Computed values

Task: estimate the r2SCAN meta-GGA result for MgPd7Pt4 (P-1).
Answer: average Bader volume of Mg 5.2 Å^3, average Bader volume of Pd 15.4 Å^3 and average Bader volume of Pt 16.9 Å^3

Q: What does r2SCAN meta-GGA give for Pd3Pt4Cu (C2/m)?
A: The average Bader volume of Pd is 14.0 Å^3, the average Bader volume of Pt is 16.4 Å^3 and the average Bader volume of Cu is 10.3 Å^3.

Task: estimate the r2SCAN+rVV10 result for Rb3PrBi2S6 (C2/m).
Answer: average Bader volume of Rb 27.7 Å^3, average Bader volume of Pr 20.2 Å^3, average Bader volume of Bi 22.4 Å^3 and average Bader volume of S 32.8 Å^3

Task: estimate the r2SCAN meta-GGA result for MgIn(BO3)2 (R-3).
Answer: average Bader volume of Mg 4.7 Å^3, average Bader volume of In 11.3 Å^3, average Bader volume of B 1.5 Å^3 and average Bader volume of O 13.6 Å^3